Simulation summary

At the GGA-PBEsol level, tetragonal F₂GePb₂Te₂ (space group P4̄m2, #115) (at the lattice parameters of Ba₂GeTe₂F₂) shows a lowest optical-branch frequency at the BZ center (negative for an imaginary mode) of -56.41 cm⁻¹. At the r2SCAN+rVV10 level, monoclinic NpSb₂Te₆Tl₃ (space group C2/m, #12) shows a hole effective mass at 5° from the c axis of 0.61 m₀, a hole effective mass at 5° from the normal to the bc plane of 0.86 m₀ and a hole effective mass along [010] of 1.4 m₀.